Computed values

Ti2TaVC4 in P2/m by r2SCAN meta-GGA -> incompressibility 285 GPa
Mn2NbV3O12 in Pm by r2SCAN+U shifted to the HSE06 gap -> refractive index in the long-wavelength limit 2.37, high-frequency dielectric constant ε_∞ 5.62, refractive index n (λ = 589 nm) 2.57, zero-frequency electronic birefringence Δn(0) 0.250, Δn at 589 nm 0.343, threshold energy for direct absorption of 1 per micrometer 2.33 eV
Nd4O4Se3 in Amm2, 300 K by r2SCAN meta-GGA -> frequency below which phonons contribute 50% of κ_L 54 cm-1, frequency below which phonons contribute 90% of κ_L 175 cm-1
Fe5Pt2PdNi2 in P4/mmm, -1.2% (100) biaxial strain by DFT (PBEsol) (remark: doubtful) -> strain-induced change in total energy 5.013 meV/atom
RbRhF6 in R-3m by SCAN+rVV10 -> largest local magnetic moment (spin contribution) 1.229 μB
Cs4Pb3F10 in I4/mmm by r2SCAN shifted to the HSE06 gap + SOC -> threshold energy for direct absorption of 1 per micrometer 3.09 eV, calculated excess of the optical onset over the energy gap 0.00 eV, threshold energy for direct absorption of 10 per micrometer 4.54 eV, α_direct at λ = 589 nm 0.00 per μm, theoretical maximum power conversion efficiency of a 0.5 μm thick solar cell from direct absorption 3.4 %
wolframite-type NiMoO4 in P2/c, +2% biaxial strain in the (010) plane, other dimensions held by MACE-MPA-0 (machine-learned potential) (remark: not the ground state) -> softest optical mode frequency at q = 0 (negative if unstable) 67.46 cm-1
Ni2PdF6 in P-31m by r2SCAN+U -> μ_0M 0.22 T
Mn2Pd5In in Pbam by r2SCAN meta-GGA -> In 5p PDOS per atom integrated over occupied states 2.3, occupied In 5p band centre relative to E_F -3.59 eV
molybdenum dinitride in P-6m2, n-type conduction by HSE06 + SOC -> (S²σ/τ)_max at T = 300 K 8.2 ×10¹⁰ W/(m K² s), (S²σ/τ)_max at T = 600 K 38 ×10¹⁰ W/(m K² s), (S²σ/τ)_max at T = 900 K 81 ×10¹⁰ W/(m K² s)
RbGa3S5 in P21/c by r2SCAN+rVV10 shifted to the HSE06 gap -> threshold energy for direct absorption of 1 per micrometer 3.94 eV, calculated excess of the optical onset over the energy gap 0.16 eV, threshold energy for direct absorption of 10 per micrometer 4.52 eV, α_direct at λ = 589 nm 0.00 per μm, theoretical maximum power conversion efficiency of a 0.5 μm thick solar cell from direct absorption 0.1 %
Ti3FePd2Al3 in P-62m by r2SCAN meta-GGA -> L* 77, color coordinate a* 0.00, CIELAB yellow-blue coordinate b* 3, C* (CIELAB color) 3